Formula  Space group  Case  Method  Remark  Result
ZnIrTa  Cmcm  -  r²SCAN  metallic, and in good metals electrons carry most of the heat  Pugh ratio (K/G) 2.80; longitudinal sound velocity 4.64 km/s; transverse speed of sound 2.28 km/s; average speed of sound 2.57 km/s; T_Debye 305 K; theoretical minimum κ_L 0.82 W/m·K
TaZrLaSrO4N2  P2_1  gap: HSE06, wavelength: 775, thickness: 500  r2SCAN with independent particles and HSE06's gap  -  polarization anisotropy of the absorption onset 0.31 eV; linear absorption coefficient at a wavelength of 775 nm 0.00 per μm; theoretical maximum solar cell efficiency for a film 500 nm thick 1.4 %; electronic contribution to the relative permittivity at the independent-particle level 5.53; Abbe no. 18.2
amorphous Se-As (44 at.% As, balance Se)  -  -  r²SCAN  a learned potential made the glass  static relative permittivity 10.505
ordered ZrTiAs0.5Sb0.5  I4mm  -  PET-OMAD-S (machine-learned potential)  -  mean atomic volume 18.6 Å^3/atom
PdSrTeO6  P312  (11-20) surface plane, a half-occupied layer of O termination above a half-occupied layer of O and O, from the bulk band edges  HSE  -  valence band maximum below the vacuum level 8.36 eV
GaLaBa2Te5  P-1  -  HSE  -  theoretical E_gap 1.65 eV
Rh3Bi2S2  R-3m  -  r²SCAN  -  net spin moment 0.00 μB/atom
C20H20N6NiO10  P-1  -  r2SCAN+rVV10  -  opposite-spin valence band edge below the VBM 0.18 eV; energy of the other spin channel's band edge above the conduction band minimum 0.00 eV
GaRhRuNb  I-4m2  -  r²SCAN  -  elastic constant C11 317 GPa; elastic constant C12 198 GPa; elastic constant C13 193 GPa; elastic constant C33 339 GPa; elastic constant C44 103 GPa; elastic constant C66 153 GPa
alumotantite (TaAlO4)  -  Ta-on-Al antisite defect (TaAl)  HSE  further charges may be stable  E(+2/0) - E_VBM 4.19 eV; E_CBM - E(+2/0) 0.77 eV; E(0/-2) - E_VBM 4.61 eV; E_CBM - E(0/-2) 0.35 eV
SrAg3Al2  Cmcm  -  r²SCAN  -  average QTAIM atomic volume of Sr 21.2 Å3; average QTAIM atomic volume of Ag 27.0 Å3; average QTAIM atomic volume of Al 13.1 Å3
Ag3PS3  P21/c  -  r²SCAN  -  hole effective mass at 4° from the normal to the bc plane 1.3 mₑ; m_h at 4° to [001] 2.7 mₑ; effective mass of holes in the b direction 5.2 mₑ